## a-Ta60Hf35N5
r²SCAN results
remark: a learned potential made the glass; some cells are partly ordered
KG electrical resistivity at 300 K: 164 μΩ·cm

## cubic perovskite caesium cadmium bromide
r2SCAN+rVV10 results
electron DOS effective mass: 0.19 m_0
N_c at 300 K: 2.1e+18 cm⁻³
energy of the next conduction band above the lowest one: 4.14 eV
hole effective mass m_h*: 1.2 m_0
hole DOS effective mass: 6.3 m_0
N_v at 300 K: 4e+20 cm⁻³

## Zn4P6N12S in I-43m, #217, H_i center, defect formation energy minimized over growth conditions
r2SCAN with HSE06 band edges results
energy of defect formation with the Fermi level at the gap centre: 1.86 eV

## Pd5S2 in P-1, #2
r²SCAN results
length of lattice vector a: 5.488 Å
lattice parameter b: 5.827 Å
c-axis lattice parameter: 7.349 Å

## FeTlK2F6 in P2_1/c, #14
r2SCAN+U results
total magnetic moment per atom: 0.0 Bohr magnetons per atom

## Pt4Pd3V in I4/mmm, #139
r²SCAN results
absolute local spin moment on V including SOC: 1.03 Bohr magnetons

## AlAuZr in F-43m, #216, biaxial ε_∥ = +2%, (001) plane
EAM (force field) results
volume per atom: 23 A^3/atom

## Ca2SnO4 in Pbam, Sn on Ca's site, in the growth that favours it most
r2SCAN with HSE06 band edges results
remark: further charges may be stable
E_form at the VBM (q = +2): -4.87 eV
E_form at the VBM (q = +1): -1.47 eV
E_form at the VBM (q = 0): 1.60 eV

## Al3Zr2 in Fdd2, #43
r²SCAN results
electron-phonon coupling strength: 0.32
percentage of the electron-phonon coupling constant λ from the three lowest branches: 25 %
T_c: 0.00 K
superconducting Tc from anisotropic theory: 0.00 K
phonon-enhanced Sommerfeld coefficient: 7.6 mJ/(K² mol of formula units)
D(E_F) including both spins: 0.49 per eV per atom

## Fm-3m Ag(110) on I-4 Zr3Te(110)
r2SCAN+rVV10 results
ideal work of separation (W_sep): 3.07 J m-2
shortest nearest-neighbour distance across the interface: 2.78 Å
junction contact potential: 0.617 eV

## CdLi2SiTe4 in I-42m, #121, -1.5% [001] uniaxial strain
GGA-PBEsol results
volume per atom: 29 A^3/atom

## MoN(10-10) (P6_3mc)/Cu3NbS4(100) (P-43m) interface
r2SCAN+rVV10 results
shortest nearest-neighbour distance across the interface: 2.68 Å

## KHgCoCl6 in C2
r2SCAN+U+rVV10 results
electron DOS effective mass: 19 m_0
N_c at 300 K: 2.1e+21 cm⁻³
ΔE to next CB (same spin): 0.10 eV
hole effective mass m_h*: 6.1 m_0
hole mass m_h along the layers: 4.6 m_0
hole DOS effective mass: 6.9 m_0

## Ca6AgIn5 in P2/m
r²SCAN results
Re ε_r at 633 nm wavelength: -6.7
imaginary permittivity ε″ at 633 nm: 11

## RuLaSr2O6 in P2_1/c, #14
r²SCAN results
formation energy relative to the convex hull: 25 meV atom⁻¹
energy of cohesion: 5.72 eV per atom
mass density: 5.79 g cm⁻³

## BiRbCs2F6 in Fm-3m, #225
r2SCAN shifted to the HSE06 gap results
direct optical absorption onset E_onset at 10 μm⁻¹: 6.30 eV
α at 589 nm (direct transitions only): 0.00 per μm
ideal solar cell efficiency η (thickness L = 0.5 μm, direct absorption): 0.0 %

## Y4SbAs2P in P2/m
r2SCAN+rVV10 results
interband ε_2 at 3 eV: 8.6
interband ε_2 at 5 eV: 9.0

## ordered In0.8Ga0.2As0.8Sb0.2 in I-4m2, #119
HSE results
remark: doubtful: the gap is so narrow that the bands may be inverted
hole effective mass m_h* harmonically averaged over directions: 0.045 m_0

## La3Bi2S in P-3m1
r2SCAN+rVV10 results
ρλ product along the least favorable axis: 53.7 ×10⁻¹⁶ Ω m²

## Ba7PS5 in Cmcm, #63
r2SCAN+rVV10 results
electronic density of states at the Fermi level N(E_F): 0.25 per eV per atom

## GaCsSe2 in C2/c, #15
r²SCAN results
static dielectric constant: 8

## CuAlSeS in I212121, neutral Al vacancy, Al-rich
r²SCAN results
ΔE_f without atomic relaxation: 4.49 eV

## BeCsBr3 in Cmc2_1, #36
GGA-PBEsol results
static dielectric constant: 6

## ZnBeTe2 in Pmc21, temperature: 300
Boltzmann equation in PET-MAD, on a structure that the potential relaxed and DFT didn't results
wave-like tunneling fraction of κ_L at 300 K from the Boltzmann transport equation with a machine learning potential: 0.25 %
fractional four-phonon scattering rate Γ_4/Γ_tot of heat-carrying phonons at 300 K from the Boltzmann transport equation (BTE) using an ML interatomic potential: 8.9 %
cutoff MFP giving half of the total lattice thermal conductivity at 300 K by the BTE with a machine-learned force field: 219.0 nm
300 K lattice thermal conductivity (LTC) along a from the Peierls–Boltzmann equation using a machine-learned potential: 19.75 W m-1 K-1
κ_lat along the b axis at 300 K from the phonon Boltzmann equation with a machine-learned potential: 16.50 W m-1 K-1
lattice thermal conductivity along the c axis at 300 K (BTE, MLIP): 16.65 W m-1 K-1